Formula  Space group  Functional  Result
SnMo2O5  Cc  r²SCAN+rVV10  unit cell volume 432.0 Å³; number of atoms in the cell 32
Rb3FeCl5  I422  r²SCAN+U+rVV10  volume of the conventional unit cell (Z = 4) 1065 Å³